DFT results

| Compound | Symmetry | Functional | Remark | Result |
|---|---|---|---|---|
| SrAgF4 | I4/mcm | r2SCAN meta-GGA | - | maximum local moment m_max 0.58 μB; spontaneous magnetization 0.00 T; energy advantage of parallel spin alignment over the best alternative arrangement -3 meV per magnetic atom |
| RbMoO3 | Pm-3m | r2SCAN meta-GGA | the magnetic order is undecided | maximum local moment m_max 0.07 μB; spontaneous magnetization 0.02 T; unsigned degree of spin polarisation at EF 4 %; energy advantage of parallel spin alignment over the best alternative arrangement 2 meV per magnetic atom |
| CeRu2B2 | I4/mmm | r2SCAN meta-GGA | - | maximum local moment m_max 0.88 μB; spontaneous magnetization 0.14 T; unsigned degree of spin polarisation at EF 18 %; energy advantage of parallel spin alignment over the best alternative arrangement 39 meV per magnetic atom |
| He2NiMoF6 | Fm-3m | r2SCAN meta-GGA | - | maximum local moment m_max 1.74 μB; spontaneous magnetization 0.38 T; energy advantage of parallel spin alignment over the best alternative arrangement 2.6 meV per magnetic atom |